DFT results

Formula	Space group	Functional	Calculated VBM–CBM gap [eV]
Au₂RbCsTe₂Se₄	C2	PBEsol	0.55